DFT results

1. SrMgAg4Sn2 in R-3m: r2SCAN width of the photon-energy range with hyperbolic dispersion 0.00 eV, mean imaginary part of the interband dielectric function from 800 to 2500 nm 28
2. As2SO6 in C2/c, #15: PBEsol Debye temperature (elastic) 195.9 K